Calculated properties

With r²SCAN with HSE06 band edges, we obtain for La on Hg's site in Na2HgO2 (space group I4/mmm) (in the growth that favours it most) (remark: further charges may be stable) a formation energy with Fermi level at valence band top (charge -1) of 5.84 eV.
With r²SCAN with HSE06 band edges, we obtain for a gallium atom occupying a silicon lattice site (GaSi) in L21 Fe2TiSi (in the growth regime where the defect forms most readily) a formation energy with Fermi level at valence band top (charge 0) of 0.93 eV and a formation energy with Fermi level at valence band top (charge -1) of 0.93 eV.